| crystal | space group | functional | result |
|---|---|---|---|
| TaSbO3 | I-4 | r2SCAN+D4 | unit cell volume 608.8 Å³; number of atoms in the cell 40 |
| Bi2Sr2O5 | Pnma | hybrid DFT (HSE06) | unit cell volume 690.5 Å³; number of atoms in the cell 36 |
| BaSiSe3 | C2/m | r2SCAN-L | unit cell volume 578.8 Å³; number of formula units Z 4 |
| NpBaLiF8 | I-4 | DFT (r2SCAN) | unit cell volume 345.6 Å³; number of atoms in the cell 22; volume per atom 15.71 Å³ |